Simulation summary

r2SCAN meta-GGA predicts that Zn₂Cd₂MgO₅ in I4̄m2 has a volume of the unit cell of 270.6 Å³ and a number of formula units Z of 2.

vdW-DF3-opt1 gives palladium(II) selenide (PdSe) in P4₂/mmc a unit cell volume of 86.67 Å³ and a number of atoms in the cell of 4.

DFT (PBEsol) predicts that CsLiCdTe2 in I-4m2 has a unit cell volume (Z = 2) of 325.7 Å³.

HSE06 hybrid DFT predicts that HgZnS₂ in Pmn2₁ has a volume of the unit cell of 191.2 Å³ and a number of formula units Z of 2.

r2SCAN+rVV10 predicts that CrGa₂ScSe₆ in P2₁/m has a unit cell volume of 491.4 Å³ and a number of formula units Z of 2.

PBE+D3(BJ) gives calcium hydride bromide (CaHBr) in P4/nmm a volume of the conventional unit cell of 113.8 Å³ and a number of formula units Z of 2.

r2SCAN+D4 predicts that Al2W3O12 in Pbcn has a unit cell volume (Z = 4) of 1034 Å³.

r2SCAN meta-GGA gives Ag₃CrTe₄ in P4̄3m a cell volume V (8 atoms) of 268.4 Å³.

DFT-LDA predicts that CdLiN in R3m has a unit-cell volume (hexagonal axes, 18 atoms) of 240.1 Å³.

optB86b-vdW gives Al₄ZnAs₄Se in R3m a unit cell volume (hexagonal axes, 30 atoms) of 697.1 Å³ and a volume per atom of 23.24 Å³.

r2SCAN+rVV10 gives Si₃BC₃S in P3̄m1 a unit cell volume of 181.1 Å³ and a number of atoms in the cell of 16.

r2SCAN meta-GGA gives KCN in Pmmn a cell volume of 135.4 Å³ and a number of formula units Z of 2.

DFT-LDA predicts that NiTiZrSi₃ in Amm2 has a cell volume of 174.2 Å³ and a number of atoms in the cell of 12.

HSE06+D3 gives sulfur dioxide (SO₂) in P2₁ a conventional cell volume (6 atoms) of 117.4 Å³ and a volume per atom of 19.57 Å³.

TM gives AlIrHfMg in F4̄3m a cell volume of 257.1 Å³, a number of atoms in the cell of 16 and a volume per atom of 16.07 Å³.

r2SCAN meta-GGA predicts that Hf3RhCo4Ir4 in P2/m has a cell volume of 175.2 Å³ and a number of formula units Z of 1.